Ba₂AuTe₃ [Cmcm, no. 63] by r2SCAN+rVV10 → energy above hull (E_hull) 111 meV/atom, atomization energy per atom 3.96 eV/atom, density of states at the Fermi energy 0.43 per eV per atom, band-structure Sommerfeld coefficient γ_band 6.12 mJ/(mol K²), density 6.54 g/cm3, formation energy per atom including spin-orbit coupling -1.328 eV/atom
Ni₂FeTe₆ [C2/m, no. 12] by r2SCAN+rVV10 → energy above hull (E_hull) 31 meV/atom, atomization energy per atom 3.47 eV/atom, density of states at the Fermi energy 0.43 per eV per atom, band-structure Sommerfeld coefficient γ_band 9.09 mJ/(mol K²), density 7.52 g/cm3, formation energy per atom including spin-orbit coupling -0.167 eV/atom
ScFe₅ [F4̄3m, no. 216] by DFT (r2SCAN) → energy above hull (E_hull) 42 meV/atom, atomization energy per atom 4.60 eV/atom, density of states at the Fermi energy 0.55 per eV per atom, band-structure Sommerfeld coefficient γ_band 7.80 mJ/(mol K²), density 6.75 g/cm3
Ti12Zn3Sb [Pmmm] by DFT (r2SCAN) → energy above hull (E_hull) 19 meV/atom, atomization energy per atom 4.14 eV/atom, density of states at the Fermi energy 0.73 per eV per atom, band-structure Sommerfeld coefficient γ_band 27.5 mJ/(mol K²), density 5.61 g/cm3, formation energy per atom including spin-orbit coupling -0.194 eV/atom
PtAu₂Sn₈ [C2/m, no. 12] by DFT (r2SCAN) → energy above hull (E_hull) 62 meV/atom, atomization energy per atom 3.62 eV/atom, density of states at the Fermi energy 0.40 per eV per atom, band-structure Sommerfeld coefficient γ_band 10.3 mJ/(mol K²), density 9.22 g/cm3, formation energy per atom including spin-orbit coupling -0.112 eV/atom
CuAg₃Au₄ [I4/mmm, no. 139] by DFT (r2SCAN) → energy above hull (E_hull) 23 meV/atom, atomization energy per atom 3.33 eV/atom, density of states at the Fermi energy 0.26 per eV per atom, band-structure Sommerfeld coefficient γ_band 4.88 mJ/(mol K²), density 14.61 g/cm3, formation energy per atom including spin-orbit coupling -0.055 eV/atom
Ta₈Mo [I4/mmm, no. 139] by DFT (r2SCAN) → energy above hull (E_hull) 17 meV/atom, atomization energy per atom 7.74 eV/atom, density of states at the Fermi energy 1.11 per eV per atom, band-structure Sommerfeld coefficient γ_band 23.58 mJ/(mol K²), density 16.06 g/cm3, formation energy per atom including spin-orbit coupling -0.046 eV/atom
Lu₂Ni₂₁B₆ [Fm3̄m, no. 225] by DFT (r2SCAN) → energy above hull (E_hull) 0.0 meV/atom, atomization energy per atom 5.29 eV/atom, density of states at the Fermi energy 0.51 per eV per atom, band-structure Sommerfeld coefficient γ_band 34.8 mJ/(mol K²), density 9.35 g/cm3
UPdAs₂ [P4/nmm, no. 129] by DFT (r2SCAN) → energy above hull (E_hull) 0.0 meV/atom, atomization energy per atom 4.63 eV/atom, density of states at the Fermi energy 0.43 per eV per atom, band-structure Sommerfeld coefficient γ_band 4.00 mJ/(mol K²), density 10.6 g/cm3, formation energy per atom including spin-orbit coupling -0.817 eV/atom
Ag₇Te₃S [Cm, no. 8] by DFT (r2SCAN) → energy above hull (E_hull) 49 meV/atom, atomization energy per atom 2.77 eV/atom, density of states at the Fermi energy 0.38 per eV per atom, band-structure Sommerfeld coefficient γ_band 9.8 mJ/(mol K²), density 7.28 g/cm3, formation energy per atom including spin-orbit coupling -0.052 eV/atom
RbHgZnF₆ [C2/m, no. 12] by DFT (r2SCAN) → energy above hull (E_hull) 44 meV/atom, atomization energy per atom 2.99 eV/atom, density of states at the Fermi energy 0.27 per eV per atom, band-structure Sommerfeld coefficient γ_band 5.67 mJ/(mol K²), density 5.00 g/cm3, formation energy per atom including spin-orbit coupling -2.104 eV/atom
Tl₂CuBrCl₃ [Immm, no. 71] by r2SCAN+rVV10 → energy above hull (E_hull) 39 meV/atom, atomization energy per atom 2.97 eV/atom, density of states at the Fermi energy 0.14 per eV per atom, band-structure Sommerfeld coefficient γ_band 2.31 mJ/(mol K²), density 5.78 g/cm3, formation energy per atom including spin-orbit coupling -0.884 eV/atom
Ti₂NbAlC [P4/mmm, no. 123] by DFT (r2SCAN) → energy above hull (E_hull) 109 meV/atom, atomization energy per atom 5.95 eV/atom, density of states at the Fermi energy 0.27 per eV per atom, band-structure Sommerfeld coefficient γ_band 3.25 mJ/(mol K²), density 5.09 g/cm3
Hf₂ZrN [Cmmm, no. 65] by DFT (r2SCAN) → energy above hull (E_hull) 6 meV/atom, atomization energy per atom 6.84 eV/atom, density of states at the Fermi energy 0.40 per eV per atom, band-structure Sommerfeld coefficient γ_band 3.72 mJ/(mol K²), density 10.87 g/cm3, formation energy per atom including spin-orbit coupling -1.042 eV/atom
ScTiRu2 [P4/mmm] by DFT (r2SCAN) → energy above hull (E_hull) 28 meV/atom, atomization energy per atom 6.02 eV/atom, density of states at the Fermi energy 0.44 per eV per atom, band-structure Sommerfeld coefficient γ_band 4.12 mJ/(mol K²), density 8.03 g/cm3
Y2CSb [R-3m] by DFT (r2SCAN) → energy above hull (E_hull) 136 meV/atom, atomization energy per atom 5.40 eV/atom, density of states at the Fermi energy 0.26 per eV per atom, band-structure Sommerfeld coefficient γ_band 2.44 mJ/(mol K²), density 5.85 g/cm3, formation energy per atom including spin-orbit coupling -0.800 eV/atom
SnAsSe₃ [P6₃mc, no. 186] by r2SCAN+rVV10 → energy above hull (E_hull) 81 meV/atom, atomization energy per atom 3.16 eV/atom, density of states at the Fermi energy 0.51 per eV per atom, band-structure Sommerfeld coefficient γ_band 6.00 mJ/(mol K²), density 5.84 g/cm3, formation energy per atom including spin-orbit coupling -0.227 eV/atom
MgPdIn [Pnma, no. 62] by DFT (r2SCAN) → energy above hull (E_hull) 14 meV/atom, atomization energy per atom 3.27 eV/atom, density of states at the Fermi energy 0.33 per eV per atom, band-structure Sommerfeld coefficient γ_band 2.34 mJ/(mol K²), density 7.31 g/cm3
Sc₄Sb₃ [I4̄3d, no. 220] by DFT (r2SCAN) → energy above hull (E_hull) 16 meV/atom, atomization energy per atom 4.41 eV/atom, density of states at the Fermi energy 0.34 per eV per atom, band-structure Sommerfeld coefficient γ_band 5.60 mJ/(mol K²), density 5.47 g/cm3, formation energy per atom including spin-orbit coupling -1.020 eV/atom
La8C3NCl4 [R-3m] by DFT (r2SCAN) → energy above hull (E_hull) 1 meV/atom, atomization energy per atom 5.44 eV/atom, density of states at the Fermi energy 0.39 per eV per atom, band-structure Sommerfeld coefficient γ_band 14.9 mJ/(mol K²), density 5.82 g/cm3
Ba₄BiTe₂ [I4₁/amd, no. 141] by r2SCAN+rVV10 → energy above hull (E_hull) 109 meV/atom, atomization energy per atom 3.89 eV/atom, density of states at the Fermi energy 0.29 per eV per atom, band-structure Sommerfeld coefficient γ_band 4.76 mJ/(mol K²), density 5.21 g/cm3, formation energy per atom including spin-orbit coupling -1.533 eV/atom
Hf4AuAlC2 [P-6m2] by DFT (r2SCAN) → energy above hull (E_hull) 65 meV/atom, atomization energy per atom 6.73 eV/atom, density of states at the Fermi energy 0.59 per eV per atom, band-structure Sommerfeld coefficient γ_band 11.20 mJ/(mol K²), density 12.14 g/cm3, formation energy per atom including spin-orbit coupling -0.780 eV/atom
SrPtAs2 [P2/m] by DFT (r2SCAN) → energy above hull (E_hull) 46 meV/atom, atomization energy per atom 4.24 eV/atom, density of states at the Fermi energy 0.11 per eV per atom, band-structure Sommerfeld coefficient γ_band 1.00 mJ/(mol K²), density 7.59 g/cm3, formation energy per atom including spin-orbit coupling -0.923 eV/atom
Mg₅Pt₂Ag [Pbam, no. 55] by DFT (r2SCAN) → energy above hull (E_hull) 75 meV/atom, atomization energy per atom 3.38 eV/atom, density of states at the Fermi energy 0.28 per eV per atom, band-structure Sommerfeld coefficient γ_band 5.28 mJ/(mol K²), density 7.49 g/cm3, formation energy per atom including spin-orbit coupling -0.507 eV/atom